## CsNaMoS4 (P21/m)
r2SCAN+rVV10 results
energy above the ground-state hull: 34 meV per atom
atomization energy per atom: 3.95 eV atom⁻¹
volumetric mass density: 3.19 g cm⁻³

## Th3As4 (I-43d), (211) surface
r2SCAN+rVV10 results
surface formation energy: 1.4 J m-2

## Nb3Rh4Zn (Pmma)
r²SCAN results
N(E_F): 0.57 per eV per atom

## amorphous In58Sn42 oxide
r2SCAN with HSE06's shift results
remark: a learned potential made the glass
index of refraction at 633 nm: 2.119